First-principles data

OsSbS (space group P21/c) / r²SCAN / first-neighbor distance r(Os–S) 2.33 Å / first-neighbor distance r(Sb–S) 2.61 Å
GaCoAsO (space group P4/nmm, No. 129) / r²SCAN / mean atomic volume 15.6 Å³ per atom